Simulation summary

Compound; Space group; Functional; Result
Ba3IrO6; C2/m; DFT (r2SCAN); mean spins with what they induce (Ir) 2.89 μB
Sr2MnCrO6; P4/mmm, no. 123; DFT (r2SCAN); "mean spins with what they induce (Mn) 2.88 μB; mean spins with what they induce (Cr) 1.89 μB"